{"formula": "AgAuSe4 (silver gold selenide)", "sg": "#13", "xc": "DFT (r2SCAN)", "distance to the next valence band [eV]": 0.00}
{"formula": "Li7AuN2", "sg": "Cmmm", "xc": "DFT (r2SCAN)", "distance to the next valence band [eV]": 0.13}
{"formula": "Rb2YGaSi4O12", "sg": "#15", "xc": "DFT (r2SCAN)", "distance to the next valence band [eV]": 0.00}
{"formula": "RbLiY2O4 (rubidium lithium yttrium oxide)", "sg": "#63", "xc": "DFT (r2SCAN)", "distance to the next valence band [eV]": 0.00}
{"formula": "NaBrF6", "sg": "R-3", "xc": "DFT (r2SCAN)", "distance to the next valence band [eV]": 1.49}
{"formula": "BeCl2·4H2O", "sg": "#14", "xc": "r2SCAN+rVV10", "distance to the next valence band [eV]": 0.00}
{"formula": "Sr3GeTe4", "sg": "#31", "xc": "r2SCAN+rVV10", "distance to the next valence band [eV]": 0.00}
{"formula": "LiPdIO6", "sg": "#163", "xc": "DFT (r2SCAN)", "distance to the next valence band [eV]": 0.00}
{"formula": "LiAg2AsBr6", "sg": "#146", "xc": "r2SCAN+rVV10", "distance to the next valence band [eV]": 0.15}
{"formula": "half-Heusler YPdBi", "sg": "F-43m", "xc": "DFT (r2SCAN)", "distance to the next valence band [eV]": 0.00}
{"formula": "Ho2O3", "sg": "C2/m", "xc": "DFT (r2SCAN)", "distance to the next valence band [eV]": 0.00}
{"formula": "C17H17BrN2", "sg": "#2", "xc": "r2SCAN+rVV10", "distance to the next valence band [eV]": 0.00}
{"formula": "SnS (tin sulfide)", "sg": "#129", "xc": "r2SCAN+rVV10", "distance to the next valence band [eV]": 1.47}
{"formula": "ZnC4N2H4I2", "sg": "#11", "xc": "r2SCAN+rVV10", "distance to the next valence band [eV]": 0.00}
{"formula": "CsCO", "sg": "I4/mmm", "xc": "DFT (r2SCAN)", "distance to the next valence band [eV]": 0.00}
{"formula": "RbAsIF3", "sg": "#2", "xc": "DFT (r2SCAN)", "distance to the next valence band [eV]": 0.24}
{"formula": "Ba2SrAl2As4 (barium strontium aluminum arsenide)", "sg": "#12", "xc": "r2SCAN+rVV10", "distance to the next valence band [eV]": 0.29}
{"formula": "Sr5Nb4O15 (strontium niobium oxide)", "sg": "#165", "xc": "DFT (r2SCAN)", "distance to the next valence band [eV]": 0.00}
{"formula": "TlPbDyCl6 (thallium lead dysprosium chloride)", "sg": "#163", "xc": "r2SCAN+rVV10", "distance to the next valence band [eV]": 0.00}
{"formula": "K3LuV2O8 (potassium lutetium vanadium oxide)", "sg": "#11", "xc": "DFT (r2SCAN)", "distance to the next valence band [eV]": 0.00}
{"formula": "CsCN3O6", "sg": "#14", "xc": "DFT (r2SCAN)", "distance to the next valence band [eV]": 0.00}
{"formula": "AsPoBr", "sg": "P3m1", "xc": "r2SCAN+rVV10", "distance to the next valence band [eV]": 1.15}
{"formula": "Ba4TbSbO8", "sg": "#65", "xc": "DFT (r2SCAN)", "distance to the next valence band [eV]": 0.25}
{"formula": "Rb2CdBr2Cl2", "sg": "#139", "xc": "r2SCAN+rVV10", "distance to the next valence band [eV]": 0.02}